Computed values

| compound | space group | method | magnitude of the Zn quadrupole coupling constant [MHz] | highest ν_NQR(Zn) [MHz] | electric field gradient Vzz at Cl [×10²¹ V/m²] | EFG asymmetry parameter η at the Cl site | magnitude of the Cl quadrupole coupling constant [MHz] | highest ν_NQR(Cl) [MHz] |
|---|---|---|---|---|---|---|---|---|
| monoclinic Na2ZnCl2F2 | C2/m | DFT-r2SCAN | 24.3 | 7.28 | -6.21 | 0.17 | 12.3 | 6.16 |